Simulation summary

Ga3Fe4Ti in #47
functional: DFT (r2SCAN)
volume: 13.3 Å³/atom

Mg3Sb2 in #43
functional: DFT (r2SCAN)
net magnetic moment: 0.00 μB/atom

L12 AlNi3, rhodium at the aluminum position, substituted fraction x = 1/8
functional: DFT (PBEsol)
substitution energy: 2.15 eV

PaScCd2O6 in #146
functional: hybrid DFT (HSE06)
calculated band gap: 4.13 eV

CuMn3La2Ge4 in #115
functional: DFT (r2SCAN)
states at the Fermi level: 0.53 per eV per atom

Hf6WSb2 in P-62m
functional: DFT (r2SCAN)
interband ε2 (0.5 eV): 76
interband ε2 (0.75 eV): 40
interband ε2 (1 eV): 46
interband ε2 (1.25 eV): 32
interband ε2 (1.5 eV): 26
interband ε2 (2 eV): 20

olivine-type Mg2SiS4 in Pnma, electrons
functional: r2SCAN + spin-orbit coupling
highest power factor over relaxation time (600 K): 16 ×10¹⁰ W/(m K² s)
highest power factor over relaxation time (900 K): 30 ×10¹⁰ W/(m K² s)

Ga2VHf3N2 in #156
functional: DFT (r2SCAN)
nearest neighbours (V–N): 2.08 Å
nearest neighbours (Hf–N): 2.22 Å
nearest neighbours (V–Ga): 2.72 Å
nearest neighbours (Hf–Ga): 2.86 Å

Ti3WP6O24 in #146, 300 K
functional: DFT (r2SCAN)
cubic forces at classical thermal displacements percent of harmonic: 13

Mn6AlSi in P4/mmm
functional: DFT (r2SCAN)
field gradient Vzz (Al): -0.61 ×10²¹ V/m²
field gradient's asymmetry (Al): 0.13
quadrupole coupling size (Al): 2.17 MHz
highest NQR line (Al): 0.650 MHz
field gradient Vzz (Si): 0.68 ×10²¹ V/m²
field gradient's asymmetry (Si): 0.42

ordered SrHf0.75Ti0.25O3 in #2
functional: DFT (r2SCAN)
energy above hull: 12 meV/atom
cohesive energy: 6.84 eV/atom
density: 7.07 g/cm³
formation energy with spin-orbit coupling: -3.589 eV/atom

chalcopyrite MgSiAs2, antisite silicon on the arsenic sublattice
functional: r2SCAN with HSE06 band edges
transition level above valence band (0/-1): 0.80 eV
transition level below conduction band (0/-1): 1.01 eV

In3AuRh2Mg3 in #189
functional: DFT (r2SCAN)
absorption of a small sphere in water (400 to 700 nm): 17 μm²/μm³
absorption of a small sphere in water (700 to 1350 nm): 5.5 μm²/μm³

CoPO4 in #63
functional: r2SCAN+U
electron mass (along a): 4.8 m_e
electron mass (along c): 24 m_e
electron mass (along b): 29 m_e

CdSbCl in #46
functional: r2SCAN + spin-orbit coupling
valence spin splitting: 25 meV
valence spin splitting coefficient α: 0.30 eV Å
conduction spin splitting: 65 meV

F-43m ZrCoBi(110) on F-43m SiC(110)
functional: r2SCAN+rVV10
work of separation: 3.02 J/m²
shortest distance across: 2.01 Å
interface dipole: -1.40 eV